Computed values

Crystal & Space group & Theory & Cell volume V (Z = 1) [Å³] \\
\hline
cubic InFe$_{3}$N & Pm$\bar{3}$m & r2SCAN meta-GGA & 60.65 \\